Simulation summary

DFT-r2SCAN predicts that the (100) surface of In2TiO5 in Pnma (ending in O over In, O, O and InTi) has an outward shift δz of outer O atoms with respect to mid-slab of -0.01 angstrom.
DFT-r2SCAN predicts that MgZn5STe3Se2 in Pm has a direction-averaged hole mass mh (harmonic mean) of 0.295 m0 and an alloy formation enthalpy from the Pm parent compounds MgZn5SSe5 and MgZn5STe5 of 20.56 meV atom⁻¹.
mBEEF predicts that AmOCl in P4/nmm (remark: doubtful) has a density of electronic states g(E) within roughly 0.2 eV on either side of the Fermi level of 1.494 states/eV per atom and a spin polarization near EF of 100 %.
DFT-r2SCAN gives a (0 0 1) slab of orthorhombic MnAl6 intermetallic in Cmcm (top layer half a plane of Al, then 2 Al) a WF of 4.32 eV.
r2SCAN+rVV10 gives a-SnO2-ZnO (49 mol% ZnO, balance SnO2) (remark: a learned potential made the glass) a density ρ of 6.229 g/cm³, a Young's modulus of 118.491 GPa, an average coordination number of the cations of 5.149, a mean nearest-neighbour bond distance of 2.038 angstrom and a ΔEf of -1.693 eV/atom.
DFT (LDA) predicts that neutral C at an interstitial site in orthorhombic Y4Zn3Al intermetallic in Pmmm (pure-element reservoirs, 32-atom supercell) (remark: doubtful: it includes the strain energy of another functional's geometry) has an E_form of -0.24 eV.
DFT-r2SCAN predicts that TlInTaWO6 in Imma has a bulk modulus B of 150 GPa.
r2SCAN+rVV10 with HSE06 band edges gives the orthorhombic Na2S5 (011)/ferroelectric orthorhombic HfO2 (110) heterojunction a valence band offset ΔEv (positive if lower in HfO2) of 2.09 eV and a conduction band offset ΔEc (positive if lower in HfO2) of -1.17 eV.
DFT-r2SCAN predicts that tetragonal HoAgTe2 (holmium silver telluride) in P-421m (remark: signs depend on the cell's orientation) has a SHG tensor component d14 of -3.12 pm/V.
DFT-r2SCAN gives tetragonal YCuGa6 intermetallic in P4/mmm a formation energy of -0.32 eV/atom.
DFT-HSE06 predicts that rhombohedral NiTi3Sn2(PO4)6 in R3 has a calculated minimum direct energy gap of 3.93 eV and a calculated band-gap energy (incl. SOC) of 3.92 eV.
SevenNet-l3i5 (machine-learned potential) gives tetragonal Sr2ScO3F in P4/nmm (remark: without LO-TO splitting) a maximum zone-center phonon frequency (no LO-TO splitting) of 618 cm^-1.
DFT-r2SCAN predicts that a (3 3 1) slab of cubic Ca2As2O7 in Fd-3m has an E_surf of 1.12 J/m2.
DFT-HSE06 predicts that monoclinic Na3Sb2Te2O12F in Cm has a calculated bandgap of 2.46 eV.
DFT-HSE06 predicts that a substitutional F impurity at the O site in monoclinic BaTi5O11 (barium titanium oxide) in P21/c (on the 4e position, fractional coordinates 0.21, 0.57, 0.67) (remark: further charges may be stable) has a luminescence band width at 300 K for capture of a hole by the defect with charge 0 of 0.75 eV.
r2SCAN+rVV10 shifted to the HSE06 gap gives RbCoNpS3 in P21/m a calculated E_onset − Eg of 0.07 eV, an absorption threshold for vertical transitions at α = 10 μm⁻¹ of 0.93 eV, an α_direct at λ = 589 nm of 14 per μm and a η_max of an ideal 0.5 μm thick solar cell (direct transitions only) of 25.8 %.
r2SCAN with HSE06 band edges predicts that F on S's site in ZnP2S6 in C2/c (site 8f at 0.11 0.09 0.59) has a (+/-) CTL above the VBM of 1.80 eV and a (+/-) CTL below the CBM of 1.25 eV.
DFT-r2SCAN gives monoclinic Ag2AuZn2 intermetallic in C2/m an intensity reflection coefficient at 450 nm of 57 %, an intensity reflection coefficient at 550 nm of 77 %, an intensity reflection coefficient at 633 nm of 83 % and an intensity reflection coefficient at 650 nm of 85 %.
DFT-r2SCAN predicts that orthorhombic ScTaB3 (scandium tantalum boride) in Cmcm (remark: metallic, and in good metals electrons carry most of the heat) has a B/G ratio of 1.08, a P-wave velocity VP of 8.08 km/s, a speed of sound (transverse waves) of 5.20 km/s, an average sound speed v_avg of 5.71 km/s, a characteristic Debye temperature Θ of 778 K and a κ_min of 2.2 W m⁻¹ K⁻¹.
DFT-r2SCAN predicts that monoclinic TlIn4S5Br in P21/m has a distance between the nearest indium and sulfur atoms of 2.52 angstrom, a distance between the nearest indium and bromine atoms of 2.89 angstrom and a distance between the nearest thallium and sulfur atoms of 3.22 angstrom.
DFT-PBEsol predicts that trigonal RuIr intermetallic in P3m1 has a formation energy of 0.00 eV/atom.
r2SCAN+rVV10 predicts that Sn2(OH)2Cl6·5H2O in C2/c has a calculated bandgap of 4.04 eV.
DFT-r2SCAN gives orthorhombic Sc2Se3 (scandium selenide) in Fddd a bulk modulus B of 52 GPa.
r2SCAN+rVV10 gives cubic KCl (100) with a rock-salt NdSb (100) overlayer, lattice match 2 a shortest distance across the interface of 3.12 angstrom and an interfacial dipole energy of 1.12 eV.